- alpha-NiS [P63/mmc], temperature: 300: r2SCAN meta-GGA four-phonon contribution to the total scattering rate of heat-carrying phonons at 300 K (BTE, r2SCAN) 7.0 %, phonon mean free path at which the normalized cumulative κL reaches 0.5 (BTE with r2SCAN, T = 300 K) 12.0 nm
- Zn2MnO3 [Cmc21], temperature: 300: r2SCAN meta-GGA four-phonon contribution to the total scattering rate of heat-carrying phonons at 300 K (BTE, r2SCAN) 17.1 %, phonon mean free path at which the normalized cumulative κL reaches 0.5 (BTE with r2SCAN, T = 300 K) 48.3 nm, κL(isotopically pure)/κL(natural) − 1 (r2SCAN, 300 K) 4.0 %
- Sm3IrO7 [P212121], temperature: 300: r2SCAN meta-GGA four-phonon contribution to the total scattering rate of heat-carrying phonons at 300 K (BTE, r2SCAN) 5.7 %, phonon mean free path at which the normalized cumulative κL reaches 0.5 (BTE with r2SCAN, T = 300 K) 39.9 nm
- MnGe3O8 [Cmmm], temperature: 300: r2SCAN meta-GGA four-phonon contribution to the total scattering rate of heat-carrying phonons at 300 K (BTE, r2SCAN) 2.6 %, phonon mean free path at which the normalized cumulative κL reaches 0.5 (BTE with r2SCAN, T = 300 K) 73.9 nm